First-principles data

Task: estimate the r²SCAN+rVV10 shifted to the HSE06 gap result for Ba2InTe4 (P-1).
Answer: refractive index extrapolated to infinite wavelength 2.68, optical dielectric constant 7.21, n(589 nm) 2.95, Δn(λ → ∞) 0.154, birefringence at 589 nm 0.128 and photon energy hν at the 1 per micron onset of direct absorption 1.22 eV

Q: What does r²SCAN shifted to the HSE06 gap+SOC give for K₃Ac₂BiSe₆ (C2/m, #12)?
A: The refractive index extrapolated to infinite wavelength is 2.44, the optical dielectric constant is 5.95, the n(589 nm) is 2.73, the Δn(λ → ∞) is 0.155, the birefringence at 589 nm is 0.243 and the Abbe coefficient is 4.2.

Task: estimate the r²SCAN shifted to the HSE06 gap result for Cs₃Rb₂NpO₆ (C2/m, #12).
Answer: refractive index extrapolated to infinite wavelength 1.84, optical dielectric constant 3.37, n(589 nm) 1.88, Δn(λ → ∞) 0.029, birefringence at 589 nm 0.034 and Abbe coefficient 26

Q: What does r²SCAN shifted to the HSE06 gap give for Ga₄O₃(BO₃)₂ (C2/m, #12)?
A: The refractive index extrapolated to infinite wavelength is 1.67, the optical dielectric constant is 2.79, the n(589 nm) is 1.69, the Δn(λ → ∞) is 0.061, the birefringence at 589 nm is 0.063 and the Abbe coefficient is 60.

Q: What does r²SCAN+U shifted to the HSE06 gap give for Rb₂NiPd₂O₆ (C2/m, #12)?
A: The refractive index extrapolated to infinite wavelength is 2.32, the optical dielectric constant is 5.37, the n(589 nm) is 2.48, the Δn(λ → ∞) is 0.357, the birefringence at 589 nm is 0.449 and the Abbe coefficient is 9.1.

Q: What does r²SCAN shifted to the HSE06 gap give for Cu₂NpSb₂O₄Se₂ (C2/m, #12)?
A: The refractive index extrapolated to infinite wavelength is 2.92, the optical dielectric constant is 8.51, the n(589 nm) is 3.30, the Δn(λ → ∞) is 0.503, the birefringence at 589 nm is 0.728 and the photon energy hν at the 1 per micron onset of direct absorption is 1.57 eV.

Task: estimate the r²SCAN shifted to the HSE06 gap result for Mg6Sn2Ge (Immm).
Answer: refractive index extrapolated to infinite wavelength 3.85, optical dielectric constant 14.9, n(589 nm) 5.58, Δn(λ → ∞) 0.023, birefringence at 589 nm 0.196 and photon energy hν at the 1 per micron onset of direct absorption 1.57 eV

Task: estimate the r²SCAN shifted to the HSE06 gap result for AgPdO2 (I4122).
Answer: refractive index extrapolated to infinite wavelength 3.66, optical dielectric constant 13.4, n(589 nm) 2.32, Δn(λ → ∞) 0.586, birefringence at 589 nm 0.345 and photon energy hν at the 1 per micron onset of direct absorption 1.46 eV